Computed values

Q: What does EAM (force field) give for PdNi<sub>2</sub>Al (P4/mmm)?
A: The wavenumber of the lowest-lying optical phonon at the Brillouin zone centre (negative if imaginary) is 126.9 cm-1.

Task: estimate the r2SCAN meta-GGA result for Ca<sub>3</sub>Dy<sub>2</sub>UN<sub>6</sub> (C2/m).
Answer: DOS effective mass m<sub>d</sub>* of the conduction band 6.1 m_0, effective density of states for electrons at room temperature 3.8e+20 cm⁻³ and gap to the next-higher conduction band 0.30 eV

Q: What does r2SCAN meta-GGA give for YRu<sub>3</sub>B<sub>2</sub> (P6/mmm)?
A: The temperature coefficient of resistivity at room temperature is 0.37 % per K, the volume resistivity at 77 K is 6.1 μΩ-cm, the electrical resistivity ρ at room temperature of a 8 nm wire oriented along the most favourable of the three axes is 29 μΩ-cm, the current-weighted average electron MFP ⟨ℓ⟩ at room temperature is 3.3 nm, the Drude relaxation time at room temperature is 6.5 fs and the electronic thermal conductivity from the Wiedemann–Franz law at room temperature is 20 W/(m·K).

Task: estimate the MS0 result for ThSeF<sub>2</sub> (Pmmn).
Answer: direction-averaged hole mass m<sub>h</sub> (harmonic mean) 0.522 m_0